Ba₂BiI (R3̄m), temperature: 600, bands: hse06, doping: 20 by Boltzmann transport with scattering in proportion to the density of states (r²SCAN's bands fitted to HSE06's, with spin-orbit coupling) → Seebeck coefficient at 600 K and an electron concentration of 10²⁰ cm⁻³ with a scattering rate proportional to the density of states -147 uV/K, Seebeck coefficient α at 600 K for 10²⁰ cm⁻³ hole doping with relaxation time τ ∝ 1/DOS 76 uV/K
CsH (Cmcm), temperature: 600, bands: hse06, doping: 20 by Boltzmann transport with scattering in proportion to the density of states (r²SCAN's bands fitted to HSE06's, with spin-orbit coupling) → Seebeck coefficient at 600 K and an electron concentration of 10²⁰ cm⁻³ with a scattering rate proportional to the density of states -156 uV/K, Seebeck coefficient α at 600 K for 10²⁰ cm⁻³ hole doping with relaxation time τ ∝ 1/DOS 252 uV/K